Calculated properties

Pd₄Mo [I4/m], under biaxial strain of +1% in the (001) plane / PBEsol+DMFT / Sommerfeld constant: 12.150 mJ/(mol K²)
Ta5TiGa2C2 [Amm2] / PBEsol+DMFT / Sommerfeld constant: 10.75 mJ/(mol K²)